Simulation summary

## PtAuZn₆ (space group R3̄m)
r2SCAN results
Fermi-level DOS projected onto Pt 5d orbitals (per eV per Pt atom): 0.18
Fermi-level DOS projected onto Au 5d orbitals (per eV per Au atom): 0.043
Fermi-level DOS projected onto Zn 3d orbitals (per eV per Zn atom): 0.005

## NaLiCrCl6 (space group P312)
r2SCAN+U results
Fermi-level DOS projected onto Cr 3d orbitals (per eV per Cr atom): 0.96
Fermi-level DOS projected onto Cl 3p orbitals (per eV per Cl atom): 0.73

## CuAuSn3 (space group P-1)
r2SCAN results
Fermi-level DOS projected onto Cu 3d orbitals (per eV per Cu atom): 0.094
Fermi-level DOS projected onto Au 5d orbitals (per eV per Au atom): 0.094
Fermi-level DOS projected onto Sn 5s orbitals (per eV per Sn atom): 0.097
Fermi-level DOS projected onto Sn 5p orbitals (per eV per Sn atom): 0.44

## Mn₃Fe₅ (space group Pmm2)
r2SCAN results
Fermi-level DOS projected onto Mn 3d orbitals (per eV per Mn atom): 0.50
Fermi-level DOS projected onto Fe 3d orbitals (per eV per Fe atom): 0.71

## MgNbAu₂ (space group P4/mmm)
r2SCAN results
Fermi-level DOS projected onto Nb 4d orbitals (per eV per Nb atom): 1.62
Fermi-level DOS projected onto Au 5d orbitals (per eV per Au atom): 0.15

## Sc₃MgAg (space group Cmcm)
r2SCAN results
Fermi-level DOS projected onto Sc 3d orbitals (per eV per Sc atom): 0.82
Fermi-level DOS projected onto Ag 4d orbitals (per eV per Ag atom): 0.072

## AgAuZn₂ (space group P4/mmm)
r2SCAN results
Fermi-level DOS projected onto Ag 4d orbitals (per eV per Ag atom): 0.035
Fermi-level DOS projected onto Au 5d orbitals (per eV per Au atom): 0.055
Fermi-level DOS projected onto Zn 3d orbitals (per eV per Zn atom): 0.004

## Ca₂In₅Bi (space group Pbam)
r2SCAN results
Fermi-level DOS projected onto Ca 3d orbitals (per eV per Ca atom): 0.35
Fermi-level DOS projected onto In 5s orbitals (per eV per In atom): 0.10
Fermi-level DOS projected onto In 5p orbitals (per eV per In atom): 0.36
Fermi-level DOS projected onto Bi 6s orbitals (per eV per Bi atom): 0.047
Fermi-level DOS projected onto Bi 6p orbitals (per eV per Bi atom): 0.30

## HfZrRu (space group I4mm)
r2SCAN results
Fermi-level DOS projected onto Hf 5d orbitals (per eV per Hf atom): 0.80
Fermi-level DOS projected onto Zr 4d orbitals (per eV per Zr atom): 0.87
Fermi-level DOS projected onto Ru 4d orbitals (per eV per Ru atom): 0.58

## FeGeO (space group Amm2)
r2SCAN results
Fermi-level DOS projected onto Fe 3d orbitals (per eV per Fe atom): 0.45
Fermi-level DOS projected onto Ge 4s orbitals (per eV per Ge atom): 0.054
Fermi-level DOS projected onto Ge 4p orbitals (per eV per Ge atom): 0.20
Fermi-level DOS projected onto O 2p orbitals (per eV per O atom): 0.074

## Ni₉RhPt₂ (space group P4/mmm)
r2SCAN results
Fermi-level DOS projected onto Ni 3d orbitals (per eV per Ni atom): 1.26
Fermi-level DOS projected onto Rh 4d orbitals (per eV per Rh atom): 0.95
Fermi-level DOS projected onto Pt 5d orbitals (per eV per Pt atom): 0.47

## BaLaAu₂Sb₂ (space group P6₃/mmc)
r2SCAN+rVV10 results
Fermi-level DOS projected onto Ba 5d orbitals (per eV per Ba atom): 0.33
Fermi-level DOS projected onto La 5d orbitals (per eV per La atom): 0.87
Fermi-level DOS projected onto La 4f orbitals (per eV per La atom): 0.052
Fermi-level DOS projected onto Au 5d orbitals (per eV per Au atom): 0.089
Fermi-level DOS projected onto Sb 5s orbitals (per eV per Sb atom): 0.004
Fermi-level DOS projected onto Sb 5p orbitals (per eV per Sb atom): 0.24

## Mg4Pd15Cu (space group P4/mmm)
r2SCAN results
Fermi-level DOS projected onto Pd 4d orbitals (per eV per Pd atom): 1.09
Fermi-level DOS projected onto Cu 3d orbitals (per eV per Cu atom): 0.20

## La2PdSi (space group Amm2)
r2SCAN results
Fermi-level DOS projected onto La 5d orbitals (per eV per La atom): 0.49
Fermi-level DOS projected onto La 4f orbitals (per eV per La atom): 0.064
Fermi-level DOS projected onto Pd 4d orbitals (per eV per Pd atom): 0.12
Fermi-level DOS projected onto Si 3p orbitals (per eV per Si atom): 0.34

## La₂MnPt₉ (space group P4/mmm)
r2SCAN results
Fermi-level DOS projected onto La 5d orbitals (per eV per La atom): 0.28
Fermi-level DOS projected onto La 4f orbitals (per eV per La atom): 0.023
Fermi-level DOS projected onto Mn 3d orbitals (per eV per Mn atom): 0.21
Fermi-level DOS projected onto Pt 5d orbitals (per eV per Pt atom): 0.74

## Sr3Al2Sn2 (space group Immm)
r2SCAN results
Fermi-level DOS projected onto Sr 4d orbitals (per eV per Sr atom): 0.35
Fermi-level DOS projected onto Al 3p orbitals (per eV per Al atom): 0.22
Fermi-level DOS projected onto Sn 5s orbitals (per eV per Sn atom): 0.002
Fermi-level DOS projected onto Sn 5p orbitals (per eV per Sn atom): 0.14

## Au₅SnSi (space group P4/mmm)
r2SCAN results
Fermi-level DOS projected onto Au 5d orbitals (per eV per Au atom): 0.10
Fermi-level DOS projected onto Sn 5s orbitals (per eV per Sn atom): 0.21
Fermi-level DOS projected onto Sn 5p orbitals (per eV per Sn atom): 0.43
Fermi-level DOS projected onto Si 3p orbitals (per eV per Si atom): 0.36

## BaCaPtGa (space group Amm2)
r2SCAN results
Fermi-level DOS projected onto Ba 5d orbitals (per eV per Ba atom): 0.55
Fermi-level DOS projected onto Ca 3d orbitals (per eV per Ca atom): 0.31
Fermi-level DOS projected onto Pt 5d orbitals (per eV per Pt atom): 0.21
Fermi-level DOS projected onto Ga 4s orbitals (per eV per Ga atom): 0.032
Fermi-level DOS projected onto Ga 4p orbitals (per eV per Ga atom): 0.81

## LiRh (space group P-6m2)
r2SCAN results
Fermi-level DOS projected onto Rh 4d orbitals (per eV per Rh atom): 0.94

## Sr₂InSn (space group P2₁/m)
r2SCAN results
Fermi-level DOS projected onto Sr 4d orbitals (per eV per Sr atom): 0.39
Fermi-level DOS projected onto In 5s orbitals (per eV per In atom): 0.010
Fermi-level DOS projected onto In 5p orbitals (per eV per In atom): 0.71
Fermi-level DOS projected onto Sn 5s orbitals (per eV per Sn atom): 0.006
Fermi-level DOS projected onto Sn 5p orbitals (per eV per Sn atom): 0.25

## La3ZnAl2 (space group P-3m1)
r2SCAN results
Fermi-level DOS projected onto La 5d orbitals (per eV per La atom): 1.00
Fermi-level DOS projected onto La 4f orbitals (per eV per La atom): 0.11
Fermi-level DOS projected onto Zn 3d orbitals (per eV per Zn atom): 0.013
Fermi-level DOS projected onto Al 3p orbitals (per eV per Al atom): 0.49

## YNi₅P₃ (space group Cmcm)
r2SCAN results
Fermi-level DOS projected onto Y 4d orbitals (per eV per Y atom): 0.60
Fermi-level DOS projected onto Ni 3d orbitals (per eV per Ni atom): 0.59
Fermi-level DOS projected onto P 3p orbitals (per eV per P atom): 0.32

## Ta₆Nb₅ (space group C2/m)
r2SCAN results
Fermi-level DOS projected onto Ta 5d orbitals (per eV per Ta atom): 1.10
Fermi-level DOS projected onto Nb 4d orbitals (per eV per Nb atom): 1.06

## La₂Au₄Ge₃Bi (space group P4̄m2)
r2SCAN results
Fermi-level DOS projected onto La 5d orbitals (per eV per La atom): 0.48
Fermi-level DOS projected onto La 4f orbitals (per eV per La atom): 0.10
Fermi-level DOS projected onto Au 5d orbitals (per eV per Au atom): 0.091
Fermi-level DOS projected onto Ge 4s orbitals (per eV per Ge atom): 0.040
Fermi-level DOS projected onto Ge 4p orbitals (per eV per Ge atom): 0.37
Fermi-level DOS projected onto Bi 6s orbitals (per eV per Bi atom): 0.044

## La8Rh3Pt2 (space group C2/m)
r2SCAN results
Fermi-level DOS projected onto La 5d orbitals (per eV per La atom): 0.88
Fermi-level DOS projected onto La 4f orbitals (per eV per La atom): 0.075
Fermi-level DOS projected onto Rh 4d orbitals (per eV per Rh atom): 0.13
Fermi-level DOS projected onto Pt 5d orbitals (per eV per Pt atom): 0.083

## VCr2Rh9 (space group P4/mmm)
r2SCAN results
Fermi-level DOS projected onto V 3d orbitals (per eV per V atom): 0.99
Fermi-level DOS projected onto Cr 3d orbitals (per eV per Cr atom): 1.00
Fermi-level DOS projected onto Rh 4d orbitals (per eV per Rh atom): 0.83

## Th₄GeAsTe₂ (space group P2/m)
r2SCAN+rVV10 results
Fermi-level DOS projected onto Th 6d orbitals (per eV per Th atom): 0.80
Fermi-level DOS projected onto Th 5f orbitals (per eV per Th atom): 0.44
Fermi-level DOS projected onto Ge 4s orbitals (per eV per Ge atom): 0.003
Fermi-level DOS projected onto Ge 4p orbitals (per eV per Ge atom): 0.081
Fermi-level DOS projected onto As 4s orbitals (per eV per As atom): 0.002
Fermi-level DOS projected onto As 4p orbitals (per eV per As atom): 0.056

## Y₂CoNiSn₄ (space group Pm)
r2SCAN results
Fermi-level DOS projected onto Y 4d orbitals (per eV per Y atom): 0.29
Fermi-level DOS projected onto Co 3d orbitals (per eV per Co atom): 0.57
Fermi-level DOS projected onto Ni 3d orbitals (per eV per Ni atom): 0.26
Fermi-level DOS projected onto Sn 5s orbitals (per eV per Sn atom): 0.018
Fermi-level DOS projected onto Sn 5p orbitals (per eV per Sn atom): 0.16

## full-Heusler Rh₂HfAl
r2SCAN results
Fermi-level DOS projected onto Rh 4d orbitals (per eV per Rh atom): 0.85
Fermi-level DOS projected onto Hf 5d orbitals (per eV per Hf atom): 0.42
Fermi-level DOS projected onto Al 3p orbitals (per eV per Al atom): 0.46

## Ti₆Zn₇ (space group R3̄m)
r2SCAN results
Fermi-level DOS projected onto Ti 3d orbitals (per eV per Ti atom): 0.97
Fermi-level DOS projected onto Zn 3d orbitals (per eV per Zn atom): 0.014

## VNi₆Ga (space group P4/mmm)
r2SCAN results
Fermi-level DOS projected onto V 3d orbitals (per eV per V atom): 0.17
Fermi-level DOS projected onto Ni 3d orbitals (per eV per Ni atom): 0.18
Fermi-level DOS projected onto Ga 4s orbitals (per eV per Ga atom): 0.012
Fermi-level DOS projected onto Ga 4p orbitals (per eV per Ga atom): 0.13

## Ta4Cr2Al3C3 (space group C2/c)
r2SCAN results
Fermi-level DOS projected onto Ta 5d orbitals (per eV per Ta atom): 0.39
Fermi-level DOS projected onto Cr 3d orbitals (per eV per Cr atom): 0.73
Fermi-level DOS projected onto Al 3p orbitals (per eV per Al atom): 0.11
Fermi-level DOS projected onto C 2p orbitals (per eV per C atom): 0.072